| formula | theory | overall single-axis fraction of the VBM spin texture (HSE06) [%] | HSE06 VBM valley splitting [meV] |
|---|---|---|---|
| ferroelectric orthorhombic hafnium oxide | HSE06 with spin-orbit coupling | 100 | 0.000 |